Computed values

At the r2SCAN+U level, monoclinic Co2 Cs2 O6 Pa1 (space group P2_1/m) shows an electron effective mass along [010] of 3.8 mₑ.
According to r2SCAN+U, SrPu(PO4)2 (space group C2/m) has an electric field gradient (EFG) Vzz at strontium nuclei of -9.48 ×10²¹ V/m², a (Vxx − Vyy)/Vzz at the Sr site of 0.27, a magnitude of the Sr quadrupole coupling constant of 69.9 MHz, a highest pure quadrupole resonance frequency of strontium of 11.6 MHz, an electric field gradient (EFG) Vzz at phosphorus nuclei of -3.14 ×10²¹ V/m² and a (Vxx − Vyy)/Vzz at the P site of 0.35.
According to r2SCAN, rhombohedral Au6 Pd1 (space group R-3m) has an interband imaginary permittivity ε″ at 3 eV of 7.3 and an interband imaginary permittivity ε″ at 5 eV of 4.7.
According to r2SCAN+rVV10, NaZnAsSe3 (space group P21/m) has a ΔEf of -0.6 eV per atom.